We ran DFT-r2SCAN on NiZnAl4 in P4/nbm and found that its unit-cell volume (Z = 2) is 175.0 Å³.
We ran DFT-PBEsol on MoRu3 in P-6m2 and found that its unit cell volume (4 atoms) is 55.26 Å³.